DFT results

With the RPA on formation and cohesion (on r2SCAN's orbitals), we obtain for lithium carbodiimide in I4/mmm a cohesive energy in the random-phase approximation of 4.60 eV/atom and a RPA formation energy of -0.70 eV/atom.

Calculations on tetragonal HfO2(100)/X1-La2SiO5(100) with r2SCAN+rVV10 with HSE06 band edges yield a VBO (HfO2 − La2SiO5) of -0.26 eV and a CBO (HfO2 − La2SiO5) of -0.20 eV.

With PBEsol, we obtain for alpha-germanium monotelluride in R3m (ε_biax = -1.6% in the (10-10) plane) a softest optical mode frequency at q = 0 (negative if unstable) of 72.20 cm-1, an average lattice thermal conductivity at room temperature of 4.374 W/(m K) and an isotopically pure lattice thermal conductivity κ_pure at room temperature, averaged over x, y and z of 4.473 W/(m K). Experiment gives unstrained GeTe (R3m) a thermal conductivity of 7 W/(m K) (300 K).

With HSE06, we obtain for K2CuF5 in P4/mmm a calculated minimum direct band gap of 3.65 eV.

With PBEsol with spin–orbit coupling, we obtain for ScSn2 in I4_1/amd an ωp (E ∥ a) of 4.7 eV and a Drude plasma energy ħω_p in the c direction of 2.7 eV.

With r2SCAN+rVV10, we obtain for a (10-14)-oriented Tl2MgTe2 surface in R-3m (remark: perhaps lowered by a distortion) a surface energy per unit area of 0.31 J m-2.

Calculations on RhPSe in P2_1/c with HSE06 yield a calculated minimum direct band gap of 1.54 eV and a calculated Eg (with SOC) of 0.92 eV.

Calculations on the (100) surface of Cs3NpO4(OH)2·3H2O in C2/c (ending in half a plane of CsO over H, from the bulk band edges) with HSE06 yield a surface electron affinity (EA) of 2.27 eV.

With r2SCAN with spin–orbit coupling, we obtain for ScIrSi in Pnma (remark: The undoped crystal's own electrons and holes change the coefficient by 10 μV/K or more up to 10²¹ per cm³ at 300 K, up to 10²¹ at 600 K and up to 10²¹ at 900 K, and the second set's often at heavier doping and lower temperature too. Those values, of which some even have their sign reversed, hang on the overlap, and on giving electrons and holes the same relaxation time. HSE06 gives these bands no gap) a 300 K thermoelectric power (TEP) without doping of -7 uV/K, a 600 K thermoelectric power (TEP) without doping of -10 uV/K and a 900 K thermoelectric power (TEP) without doping of -11 uV/K.

Calculations on Cu5In in R32 with PBEsol yield a bulk resistivity at room temperature of 4.3 uOhm cm.

Calculations on V7Ru in I4/mmm with r2SCAN yield an incompressibility of 216 GPa.

With HSE06, we obtain for Al2VCl8 in C2/c a maximum absolute local magnetic moment on V (atomic-sphere integration) of 2.51 Bohr magnetons.

Calculations on TiV5C6 in C2/m with r2SCAN yield an unscreened Drude plasma frequency ħω_p of 4.75 eV, a lowest unscreened intraband plasma energy over electric-field directions of 4.31 eV, a lowest bulk plasmon energy of 12.68 eV, a solar-weighted absorptance of an optically thick sample of 45 %, a visible transmittance T_vis at a film thickness of 10 nm of 18 % and an energy width ΔE of the hyperbolic window of 0.00 eV.

With r2SCAN, we obtain for Ba2Sr8Ca in C2/m a cohesion energy of 1.86 eV/atom and a density of 2.71 g/cm^3.

With a dielectric-dependent hybrid with spin–orbit coupling, we obtain for the β-Al0.5In0.5GaO3–β-(Al0.125Ga0.875)2O3 heterointerface, coherently strained to (010)-oriented β-Ga2O3 (remark: this method failed a lab check: barrier for holes) a VBO (β-Al0.5In0.5GaO3 − β-(Al0.125Ga0.875)2O3) of 0.178 eV.

With r2SCAN, we obtain for Pd12Cu3Sn in P4/mmm a reflectivity (450 nm) of 61 %, a reflectivity (550 nm) of 64 %, a reflectivity (633 nm) of 67 % and a reflectivity (650 nm) of 68 %.

With r2SCAN, we obtain for Cu_i in a-La40O60 (mean across sites) (remark: the same calculation in HSE06 failed its lab check; a learned potential made the glass) a (3+/2+) charge transition level above the VBM of 0.38 eV, a (2+/1+) charge transition level above the VBM of 0.83 eV, a (1+/0) charge transition level above the VBM of 3.22 eV, an acceptor ionization energy (0/1-) of 2.92 eV and a (1+/1-) charge transition level above the VBM of 3.07 eV.

With r2SCAN, we obtain for Fe5Ga in Cmmm an average Fe Bader charge of 0.03 e and an average Ga Bader charge of -0.14 e.

Calculations on Ge_i in SnGeS3 in P2_1/c (growth conditions giving the lowest defect formation energy) with r2SCAN+rVV10 with HSE06 band edges (remark: further charges may be stable) yield an E_f(q = +2, EF = E_VBM) of -0.72 eV, an E_f(q = +1, EF = E_VBM) of 0.75 eV and an E_f(q = 0, EF = E_VBM) of 1.70 eV.

With r2SCAN+rVV10, we obtain for C5FeO5 in C2/c a me* of 3.72 m_0.

Calculations on Ta6Ni16Si7 in Fm-3m with r2SCAN yield an average self-force constant of Ta of 179 N/m, an average self-force constant of Ni of 188 N/m and an average self-force constant of Si of 222 N/m.

With PBEsol, we obtain for Mg2SSe in R-3m a softest optical mode frequency at q = 0 (negative if unstable) of 135.6 cm-1.

With HSE06, we obtain for Br_S in arsenic monosulfide in Pbcn (8d: 0.13, 0.12, 0.45) a (1+/0) charge transition level above the VBM of 1.05 eV and a donor ionization energy (1+/0) of 0.15 eV.

With r2SCAN, we obtain for Rb2CaTa2O7 in I4/mmm an average Rb Bader charge of 0.85 e, an average Ca Bader charge of 1.66 e, an average Ta Bader charge of 3.01 e and an average O Bader charge of -1.34 e.